Task: estimate the r2SCAN result for SrIn2P2 in R-3m.
Answer: volume of the conventional unit cell (hexagonal axes) 396.8 Å³, number of atoms in the cell 15 and volume per atom 26.45 Å³

Task: estimate the HSEsol result for VPd2Zn in Cmmm.
Answer: cell volume V 108.0 Å³ and number of formula units Z 2